Calculated properties

compound	space group	functional	theoretical band gap of the free-standing monolayer [eV]
SbTe	P-3m1	vdW-DF-cx	0.00
LaHBr2	P63/mmc	rev-vdW-DF2	3.75
SrGaCl	P-3m1	r²SCAN+rVV10	0.00